monoclinic ordered Hf<sub>0.5</sub>Ti<sub>0.5</sub>Cl<sub>4</sub> [P2] was studied in PET-OMat-S+D3(BJ) (machine-learned potential), where its unit cell volume (10 atoms) equals 261.5 Å³.
Within GGA-PBEsol, RuAl2 [I4/mmm] is found to have a volume of the unit cell of 81.98 Å³ and a number of formula units Z of 2.
rhombohedral InAg<sub>3</sub>O<sub>2</sub> [R-3m] was studied in SevenNet-0 (machine-learned potential), where its cell volume V (hexagonal axes) equals 332.6 Å³ and its number of atoms in the cell equals 18.
orthorhombic Na<sub>3</sub>PAs<sub>2</sub>Br<sub>2</sub> [Fmm2] was studied in GGA-PBEsol, where its unit cell volume equals 909.4 Å³ and its number of atoms in the cell equals 32.